First-principles data

We ran r²SCAN on the point defect V_Tl^0 in Tl-1212 TlBa2YCu2O7 (Tl-rich) (remark: Another defect let the crystal relax to a form that is 11 meV per atom lower, so the crystal is unstable at 0 K, and these numbers are for the undistorted form) and found that its defect formation energy is 2.28 eV.
We ran r²SCAN with spin–orbit coupling on parkerite-type Pd3Bi2Se2 (remark: The undoped crystal's own electrons and holes change the coefficient by 10 μV/K or more up to 10²¹ per cm³ at 300 K, up to 10²¹ at 600 K and up to 10²¹ at 900 K, and the second set's often at heavier doping and lower temperature too. Those values, of which some even have their sign reversed, hang on the overlap, and on giving electrons and holes the same relaxation time. r2SCAN can close a real gap. HSE06 gives these bands no gap) and found that its undoped conductivity over relaxation time (300 K) is 160 ×10¹⁸ per Ω m s, its undoped conductivity over relaxation time (600 K) is 160 ×10¹⁸ per Ω m s and its undoped conductivity over relaxation time (900 K) is 160 ×10¹⁸ per Ω m s.
When Ca2Ag3Zn2 (C2/m) is calculated with r²SCAN, the elastic constant (C11) is 73.6 GPa, the elastic constant (C12) is 44.1 GPa, the elastic constant (C13) is 27.1 GPa, the elastic constant (C22) is 84.1 GPa, the elastic constant (C23) is 57.1 GPa and the elastic constant (C33) is 104 GPa.
When the point defect V_Ge in Li2CaGeO4 (I-42m) (in the growth that favours it most) is calculated with r²SCAN with HSE06 band edges (remark: further charges may be stable), the formation energy with Fermi level at valence band top (charge -2) is 11.45 eV, the formation energy with Fermi level at valence band top (charge -3) is 14.86 eV and the formation energy with Fermi level at valence band top (charge -4) is 18.71 eV.